First-principles data

Within r²SCAN+rVV10, MgF₂(110) grown on Y₂SiO₅(101̄) is found to have a work of separation of 1.20 J/m², a shortest distance across of 1.97 Å and an interface dipole of 0.284 eV.

Within r²SCAN+rVV10, Al₃Sc(111)/CaO(001) (rock salt type) (remark: this method failed a lab check: a work of adhesion's change between two substrates) is found to have a work of separation of 0.86 J/m², a work of adhesion (at most twice the metal's surface energy) of 0.86 J/m² and a contact angle of 115 degrees.

NaO(0001) grown on SrCO₃(001) was studied in r²SCAN+rVV10, where its work of separation equals 0.96 J/m², its shortest distance across equals 2.22 Å and its interface dipole equals 0.65 eV.

Pd₃B(010) grown on Ru(0001) was studied in r²SCAN+rVV10, where its work of separation equals 3.27 J/m², its shortest distance across equals 2.62 Å and its contact potential equals -0.766 eV.